[r2SCAN+rVV10 shifted to the HSE06 gap] monoclinic C3H6N4O5 [P2_1/c, monoclinic]: optical absorption edge at 1 μm⁻¹ (direct transitions only) = 5.20 eV, calculated absorption onset relative to the band gap = 0.03 eV, optical absorption edge at 10 μm⁻¹ (direct transitions only) = 5.29 eV, direct absorption coefficient at 589 nm = 0.00 per μm, η_max of an ideal 0.5 μm thick solar cell (direct transitions only) = 0.0 %
[r2SCAN+U shifted to the HSE06 gap] monoclinic manganese metagermanate [C2/c, monoclinic]: optical absorption edge at 1 μm⁻¹ (direct transitions only) = 3.47 eV, calculated absorption onset relative to the band gap = 0.86 eV, optical absorption edge at 10 μm⁻¹ (direct transitions only) = 4.70 eV, direct absorption coefficient at 589 nm = 0.00 per μm, η_max of an ideal 0.5 μm thick solar cell (direct transitions only) = 1.6 %
[r2SCAN+rVV10 shifted to the HSE06 gap] triclinic arsenic oxide trifluoride [P1, triclinic]: optical absorption edge at 1 μm⁻¹ (direct transitions only) = 6.08 eV, calculated absorption onset relative to the band gap = 0.18 eV, optical absorption edge at 10 μm⁻¹ (direct transitions only) = 6.87 eV, direct absorption coefficient at 589 nm = 0.00 per μm, η_max of an ideal 0.5 μm thick solar cell (direct transitions only) = 0.0 %
[r2SCAN shifted to the HSE06 gap] triclinic Mg7(HAsO4)4(AsO4)2 [P-1, triclinic]: optical absorption edge at 1 μm⁻¹ (direct transitions only) = 6.05 eV, calculated absorption onset relative to the band gap = 0.43 eV, optical absorption edge at 10 μm⁻¹ (direct transitions only) = 6.80 eV, direct absorption coefficient at 589 nm = 0.00 per μm, η_max of an ideal 0.5 μm thick solar cell (direct transitions only) = 0.0 %
[r2SCAN shifted to the HSE06 gap] NaSb2F7·H2O [P21/c]: optical absorption edge at 1 μm⁻¹ (direct transitions only) = 6.04 eV, calculated absorption onset relative to the band gap = 0.15 eV, optical absorption edge at 10 μm⁻¹ (direct transitions only) = 6.24 eV, direct absorption coefficient at 589 nm = 0.00 per μm, η_max of an ideal 0.5 μm thick solar cell (direct transitions only) = 0.0 %
[r2SCAN shifted to the HSE06 gap] Zn3Mo2O9 [P21/m]: optical absorption edge at 1 μm⁻¹ (direct transitions only) = 4.58 eV, calculated absorption onset relative to the band gap = 0.09 eV, optical absorption edge at 10 μm⁻¹ (direct transitions only) = 5.17 eV, direct absorption coefficient at 589 nm = 0.00 per μm, η_max of an ideal 0.5 μm thick solar cell (direct transitions only) = 0.0 %
[r2SCAN shifted to the HSE06 gap] tetragonal iron thioaluminate [I-4, tetragonal]: optical absorption edge at 1 μm⁻¹ (direct transitions only) = 3.28 eV, calculated absorption onset relative to the band gap = 0.18 eV, optical absorption edge at 10 μm⁻¹ (direct transitions only) = 5.27 eV, direct absorption coefficient at 589 nm = 0.00 per μm, η_max of an ideal 0.5 μm thick solar cell (direct transitions only) = 1.8 %
[r2SCAN shifted to the HSE06 gap] Zr2O(AsO4)2 [C2/m]: optical absorption edge at 1 μm⁻¹ (direct transitions only) = 6.58 eV, calculated absorption onset relative to the band gap = 0.22 eV, optical absorption edge at 10 μm⁻¹ (direct transitions only) = 6.72 eV, direct absorption coefficient at 589 nm = 0.00 per μm, η_max of an ideal 0.5 μm thick solar cell (direct transitions only) = 0.0 %
[r2SCAN shifted to the HSE06 gap] monoclinic LiLa(CN2)2 [P2_1/m, monoclinic]: optical absorption edge at 1 μm⁻¹ (direct transitions only) = 4.53 eV, calculated absorption onset relative to the band gap = 0.26 eV, optical absorption edge at 10 μm⁻¹ (direct transitions only) = 4.79 eV, direct absorption coefficient at 589 nm = 0.00 per μm, η_max of an ideal 0.5 μm thick solar cell (direct transitions only) = 0.0 %
[r2SCAN+rVV10 shifted to the HSE06 gap] monoclinic C5H5AgO4 [P2_1, monoclinic]: optical absorption edge at 1 μm⁻¹ (direct transitions only) = 4.99 eV, calculated absorption onset relative to the band gap = 0.18 eV, optical absorption edge at 10 μm⁻¹ (direct transitions only) = 5.84 eV, direct absorption coefficient at 589 nm = 0.00 per μm, η_max of an ideal 0.5 μm thick solar cell (direct transitions only) = 0.0 %
[r2SCAN shifted to the HSE06 gap] rhombohedral Y6MoO12 [R-3, rhombohedral]: optical absorption edge at 1 μm⁻¹ (direct transitions only) = 3.71 eV, calculated absorption onset relative to the band gap = 0.07 eV, optical absorption edge at 10 μm⁻¹ (direct transitions only) = 4.02 eV, direct absorption coefficient at 589 nm = 0.00 per μm, η_max of an ideal 0.5 μm thick solar cell (direct transitions only) = 0.5 %
[r2SCAN+rVV10 shifted to the HSE06 gap] orthorhombic C6H6N4NiS2 [P2_12_12_1, orthorhombic]: optical absorption edge at 1 μm⁻¹ (direct transitions only) = 4.09 eV, calculated absorption onset relative to the band gap = 0.26 eV, optical absorption edge at 10 μm⁻¹ (direct transitions only) = 4.18 eV, direct absorption coefficient at 589 nm = 0.00 per μm, η_max of an ideal 0.5 μm thick solar cell (direct transitions only) = 0.0 %
[r2SCAN shifted to the HSE06 gap] BaDy2CuO5 [Pnma] (remark: 4f levels left out): optical absorption edge at 1 μm⁻¹ (direct transitions only) = 3.76 eV, calculated absorption onset relative to the band gap = 0.01 eV, optical absorption edge at 10 μm⁻¹ (direct transitions only) = 3.80 eV, direct absorption coefficient at 589 nm = 0.00 per μm, η_max of an ideal 0.5 μm thick solar cell (direct transitions only) = 0.4 %
[r2SCAN shifted to the HSE06 gap] Na3In3GeO8 [R-3m]: optical absorption edge at 1 μm⁻¹ (direct transitions only) = 4.36 eV, calculated absorption onset relative to the band gap = 0.61 eV, optical absorption edge at 10 μm⁻¹ (direct transitions only) = 4.85 eV, direct absorption coefficient at 589 nm = 0.00 per μm, η_max of an ideal 0.5 μm thick solar cell (direct transitions only) = 0.0 %
[r2SCAN shifted to the HSE06 gap] orthorhombic CsRbC2 [Pnma, orthorhombic]: optical absorption edge at 1 μm⁻¹ (direct transitions only) = 4.90 eV, calculated absorption onset relative to the band gap = 0.24 eV, optical absorption edge at 10 μm⁻¹ (direct transitions only) = 5.44 eV, direct absorption coefficient at 589 nm = 0.00 per μm, η_max of an ideal 0.5 μm thick solar cell (direct transitions only) = 0.0 %
[r2SCAN shifted to the HSE06 gap] tetragonal SrZrN2 [I-42d, tetragonal]: optical absorption edge at 1 μm⁻¹ (direct transitions only) = 3.67 eV, calculated absorption onset relative to the band gap = 0.48 eV, optical absorption edge at 10 μm⁻¹ (direct transitions only) = 3.87 eV, direct absorption coefficient at 589 nm = 0.00 per μm, η_max of an ideal 0.5 μm thick solar cell (direct transitions only) = 0.7 %
[r2SCAN+rVV10 shifted to the HSE06 gap] monoclinic C8H6O5Zn [C2/c, monoclinic]: optical absorption edge at 1 μm⁻¹ (direct transitions only) = 4.06 eV, calculated absorption onset relative to the band gap = 0.02 eV, optical absorption edge at 10 μm⁻¹ (direct transitions only) = 4.36 eV, direct absorption coefficient at 589 nm = 0.00 per μm, η_max of an ideal 0.5 μm thick solar cell (direct transitions only) = 0.0 %
[r2SCAN+U shifted to the HSE06 gap] monoclinic Ba2NiMnClF7 [P2_1/m, monoclinic]: optical absorption edge at 1 μm⁻¹ (direct transitions only) = 4.86 eV, calculated absorption onset relative to the band gap = 0.14 eV, optical absorption edge at 10 μm⁻¹ (direct transitions only) = 5.22 eV, direct absorption coefficient at 589 nm = 0.00 per μm, η_max of an ideal 0.5 μm thick solar cell (direct transitions only) = 0.0 %
[r2SCAN shifted to the HSE06 gap] hexagonal RbClF2 [P6_3/mmc, hexagonal]: optical absorption edge at 1 μm⁻¹ (direct transitions only) = 6.04 eV, calculated absorption onset relative to the band gap = 0.73 eV, optical absorption edge at 10 μm⁻¹ (direct transitions only) = 7.23 eV, direct absorption coefficient at 589 nm = 0.00 per μm, η_max of an ideal 0.5 μm thick solar cell (direct transitions only) = 0.0 %
[r2SCAN shifted to the HSE06 gap] NH6PO4 [I-42d]: optical absorption edge at 1 μm⁻¹ (direct transitions only) = 8.36 eV, calculated absorption onset relative to the band gap = 0.94 eV, optical absorption edge at 10 μm⁻¹ (direct transitions only) = 9.06 eV, direct absorption coefficient at 589 nm = 0.00 per μm, η_max of an ideal 0.5 μm thick solar cell (direct transitions only) = 0.0 %
[r2SCAN shifted to the HSE06 gap+SOC] orthorhombic Ca2BiTaO6 [Cmc2_1, orthorhombic]: optical absorption edge at 1 μm⁻¹ (direct transitions only) = 4.52 eV, calculated absorption onset relative to the band gap = 0.59 eV, optical absorption edge at 10 μm⁻¹ (direct transitions only) = 4.94 eV, direct absorption coefficient at 589 nm = 0.00 per μm, η_max of an ideal 0.5 μm thick solar cell (direct transitions only) = 0.0 %
[r2SCAN+rVV10 shifted to the HSE06 gap] rhombohedral Rb2ICl [R-3m, rhombohedral]: optical absorption edge at 1 μm⁻¹ (direct transitions only) = 4.93 eV, calculated absorption onset relative to the band gap = 0.06 eV, optical absorption edge at 10 μm⁻¹ (direct transitions only) = 6.03 eV, direct absorption coefficient at 589 nm = 0.00 per μm, η_max of an ideal 0.5 μm thick solar cell (direct transitions only) = 0.0 %
[r2SCAN shifted to the HSE06 gap] trigonal KNaCeF6 [P-3, trigonal]: optical absorption edge at 1 μm⁻¹ (direct transitions only) = 4.65 eV, calculated absorption onset relative to the band gap = 0.08 eV, optical absorption edge at 10 μm⁻¹ (direct transitions only) = 4.75 eV, direct absorption coefficient at 589 nm = 0.00 per μm, η_max of an ideal 0.5 μm thick solar cell (direct transitions only) = 0.0 %
[r2SCAN+rVV10 shifted to the HSE06 gap] rhombohedral RbAg2YCl6 [R3, rhombohedral]: optical absorption edge at 1 μm⁻¹ (direct transitions only) = 4.83 eV, calculated absorption onset relative to the band gap = 0.90 eV, optical absorption edge at 10 μm⁻¹ (direct transitions only) = 5.02 eV, direct absorption coefficient at 589 nm = 0.00 per μm, η_max of an ideal 0.5 μm thick solar cell (direct transitions only) = 0.0 %